NpSc2FeO8 (Cmmm, no. 65) was studied in r2SCAN+U, where its conventional cell volume (Z = 2) equals 292.6 Å³ and its volume per atom equals 12.19 Å³.
Within r2SCAN+U, Mn2BrCl3 (P2_1, no. 4) is found to have a conventional cell volume of 286.0 Å³ and a number of formula units Z of 2.
TiWTe4 (Cm, no. 8) was studied in r2SCAN+rVV10, where its conventional cell volume equals 308.9 Å³ and its number of formula units Z equals 2.
Within LDA, BiIrS (P2_13, no. 198) is found to have a conventional cell volume of 228.3 Å³ and a number of formula units Z of 4.
Sn3S3Se2Te (P3m1, no. 156) was studied in r2SCAN+rVV10, where its conventional cell volume equals 230.4 Å³, its number of formula units Z equals 1 and its volume per atom equals 25.61 Å³.
Within LDA, Al5PtMg (P4/mmm, no. 123) is found to have a conventional cell volume of 118.7 Å³ and a number of atoms in the cell of 7.
Within r²SCAN, Na2AlO(BO3) (Pna21) is found to have a conventional cell volume (Z = 4) of 393.9 Å³.
WNbTa6C4N4 (Fmm2, no. 42) was studied in GGA-PBEsol, where its conventional cell volume (Z = 4) equals 692.9 Å³.